Calculated properties

GGA-PBE run on Ba2SiTe4 (P2_1/m) finished: magnetic moment = 0.00 μB per formula unit
r²SCAN run on SnIrO4 (Cmmm) finished: magnetic moment = 0.00 μB per formula unit
r²SCAN run on Ta4CN3 (R3m) finished: magnetic moment = 0.00 μB per formula unit
r²SCAN run on CoPdNi2 (R3m) finished: magnetic moment = 3.63 μB per formula unit
r²SCAN run on Sr3(BO3)P (P6_3/mmc) finished: magnetic moment = 0.00 μB per formula unit
r2SCAN+rVV10 run on HgNiSe2 (P6_3/m) finished: magnetic moment = 0.00 μB per formula unit
LDA run on Ba2VSbO6 (P4/mmm) (remark: another spin order may be lower) finished: magnetic moment = 1.30 μB per formula unit
GGA-PBEsol run on Pb2Rh2O5 (P4/mmm) (remark: another spin order may be lower) finished: magnetic moment = 1.66 μB per formula unit
r²SCAN run on Y2Al2C3 (R-3m) finished: magnetic moment = 0.00 μB per formula unit
PBEsol+SOC run on B2 uranium monoantimonide finished: magnetic moment = 2.53 μB per formula unit
r²SCAN run on bismuth iron oxide (R3c) (remark: not the ground state) finished: magnetic moment = 4.73 μB per formula unit
HSEsol run on Ge3Sb4O12 (I-43d) finished: magnetic moment = 0.00 μB per formula unit